DFT results

* cubic tungsten carbide (WC) (Fm-3m): DFT (PBEsol) unit cell volume 82.13 Å³, number of atoms in the cell 8
* hexagonal ZrSi<sub>2</sub>N<sub>4</sub> (P6<sub>1</sub>22): DFT (r2SCAN) unit-cell volume (42 atoms) 477.1 Å³